First-principles data

At the DFT (r2SCAN) level, Zn$_5$Au$_4$Ir (P4/mmm) shows a bulk modulus of 148 GPa. According to DFT (r2SCAN), FeAs4 (C2/m) has a bulk modulus of 110 GPa. According to r²SCAN+U, V$_4$MgO$_{10}$ (P-1) has a bulk modulus of 52 GPa. According to DFT-PBEsol, NbTa$_3$As$_4$ (C2) has a bulk modulus of 188 GPa.